First-principles data

At the DFT (r2SCAN) level, Mg₂AsH (P2₁/m, No. 11) shows an occupation n_4s per As atom of 1.8, a barycentre of the filled part of the As 4s band referenced to the valence band edge E_v of -9.96 eV, an occupation n_4p per As atom of 5.1, a barycentre of the filled part of the As 4p band referenced to the valence band edge E_v of -1.68 eV, an occupation n_1s per H atom of 1.7 and a barycentre of the filled part of the H 1s band referenced to the valence band edge E_v of -3.44 eV.

According to r2SCAN+rVV10, Rb₃Ce₂HfSe₆ (C2/m, No. 12) has an occupation n_4p per Rb atom of 6.0, a barycentre of the filled part of the Rb 4p band referenced to the Fermi energy of -12.84 eV, an occupation n_5d per Ce atom of 1.8, an occupation n_4f per Ce atom of 1.3, a barycentre of the filled part of the Ce 4f band referenced to the Fermi energy of -0.92 eV and an occupation n_5d per Hf atom of 2.6.